Simulation summary

Cd2SeS in P3m1 / r²SCAN / formation energy: -0.78 eV per atom
monoclinic Ta₅Au₇ in C2/m / LDA / density of states within about 0.4 eV of the Fermi level: 0.716 states/eV per atom
Sc2NiPdBi2 in Pm / r²SCAN / formation energy: -0.80 eV per atom
orthorhombic BaAg₂SnSe₄ in I222, at 300 kelvin / r2SCAN+rVV10 / frequency below which heat is carried in 100 nm grains (50%): 26 cm-1 / frequency below which heat is carried in 100 nm grains (90%): 90 cm-1
tetragonal Ca₄AuIn₃ in P4/mmm / r²SCAN / mean Bader charge (Ca): 1.33 e / mean Bader charge (Au): -1.55 e / mean Bader charge (In): -1.25 e
Pt2AuIn2 in P4/mbm / r²SCAN / colour CIELAB (L*): 83 / colour CIELAB (a*): -3 / colour CIELAB (b*): 6 / colour CIELAB (C*): 7
monoclinic Sr₃ScP₃ in P2₁/c, Scᵢ center / r2SCAN+rVV10 with HSE06 band edges (remark: further charges may be stable) / emission width at 300 K (hole capture at charge +2): 0.27 eV
BiScCl6 in C2 / HSE / computed band gap: 4.90 eV
Ba2InTiS5 in Cmc21, at 300 K / r2SCAN+rVV10 / frequency below which heat is carried in 100 nm grains (50%): 47 cm-1 / frequency below which heat is carried in 100 nm grains (90%): 164 cm-1
Fm-3m ThN(100) on Pmc21 ScAlN2(010) [wurtzite (10-10)] / r2SCAN+rVV10 (remark: this method failed a lab check: work of separation) / work of separation: 1.65 J/m²
rhombohedral La₂MnFeO₆ in R-3 / GGA-PBEsol (remark: doubtful: the cell is unstable against strain in DFT) / elastic constant C11: 240.4 GPa / elastic constant C12: 194.6 GPa / elastic constant C13: 137.0 GPa / elastic constant C33: 293.1 GPa / elastic constant C44: 41.13 GPa
monoclinic C₁₈H₁₆N₄O in C2/c / r2SCAN+rVV10 / electron effective mass: 18.00 electron masses